First-principles data

Calculations on hexagonal Laves phase Be2W with DFT (r2SCAN) yield a N(EF) including spin-orbit coupling of 0.27 per eV per atom and a binding energy per atom relative to free atoms (SOC included) of 5.38 eV atom⁻¹.
With DFT (r2SCAN), we obtain for rhombohedral Pt6Ba2GeB [R-3m] a N(EF) including spin-orbit coupling of 0.25 per eV per atom.
Calculations on cubic AuCuSc2 [Fm-3m] with DFT (r2SCAN) yield a N(EF) including spin-orbit coupling of 0.56 per eV per atom.
Calculations on monoclinic InAu6Ba2Ge [C2/m] with DFT (r2SCAN) yield a N(EF) including spin-orbit coupling of 0.35 per eV per atom.
With DFT (r2SCAN), we obtain for tetragonal IrMo2Ta3 [P4/mmm] a N(EF) including spin-orbit coupling of 0.63 per eV per atom.
Calculations on Zr6VSb2 [P-62m] with DFT (r2SCAN) yield a N(EF) including spin-orbit coupling of 0.76 per eV per atom.
With DFT (r2SCAN), we obtain for cubic AlAuAgCu [F-43m] a N(EF) including spin-orbit coupling of 0.25 per eV per atom.
Calculations on monoclinic PdSbTe4 [P2/m] with r2SCAN+rVV10 yield a N(EF) including spin-orbit coupling of 0.46 per eV per atom.
Calculations on tetragonal Sn4Pd3NiBa2 [P-4m2] with DFT (r2SCAN) yield a N(EF) including spin-orbit coupling of 0.58 per eV per atom.
Calculations on YMnAu4 [P4/mmm] with DFT (r2SCAN) yield a N(EF) including spin-orbit coupling of 0.31 per eV per atom.
Calculations on Ni6ZnSn [P-6m2] with DFT (r2SCAN) yield a N(EF) including spin-orbit coupling of 0.69 per eV per atom.
With DFT (r2SCAN), we obtain for hexagonal Al3Cu2PdHf3 [P-62m] a N(EF) including spin-orbit coupling of 0.36 per eV per atom.
With DFT (r2SCAN), we obtain for tetragonal TlSc [P4/mmm] a N(EF) including spin-orbit coupling of 0.58 per eV per atom.
Calculations on tetragonal Rh5HfY4 [P4/mmm] with DFT (r2SCAN) yield a N(EF) including spin-orbit coupling of 0.50 per eV per atom and a binding energy per atom relative to free atoms (SOC included) of 5.74 eV atom⁻¹.
With DFT (r2SCAN), we obtain for tetragonal Sn4Co [I41/acd] a N(EF) including spin-orbit coupling of 0.37 per eV per atom.
With DFT (r2SCAN), we obtain for Mo3PtGaN [P213] a N(EF) including spin-orbit coupling of 0.59 per eV per atom.
Calculations on orthorhombic InLa4SbN [Cmcm] with r2SCAN+rVV10 yield a N(EF) including spin-orbit coupling of 0.68 per eV per atom.
With DFT (r2SCAN), we obtain for cubic AlAuAgMn [F-43m] a N(EF) including spin-orbit coupling of 0.34 per eV per atom.
Calculations on tetragonal SnPt2Pu2 [P4/mbm] with DFT (r2SCAN) yield a N(EF) including spin-orbit coupling of 1.42 per eV per atom.
Calculations on tetragonal InMgAg2Te4 [I-4] with r2SCAN+rVV10 yield a N(EF) including spin-orbit coupling of 0.54 per eV per atom.
With DFT (r2SCAN), we obtain for tetragonal Pt9ZrSc2 [P4/mmm] a N(EF) including spin-orbit coupling of 0.61 per eV per atom and a binding energy per atom relative to free atoms (SOC included) of 6.09 eV atom⁻¹.
With DFT (r2SCAN), we obtain for cubic ZnAuCuTi [F-43m] a N(EF) including spin-orbit coupling of 0.49 per eV per atom.
Calculations on hexagonal PtLaAs [P63/mmc] with DFT (r2SCAN) yield a N(EF) including spin-orbit coupling of 0.20 per eV per atom.
Calculations on monoclinic Zn7Au5 [C2/m] with DFT (r2SCAN) yield a N(EF) including spin-orbit coupling of 0.25 per eV per atom.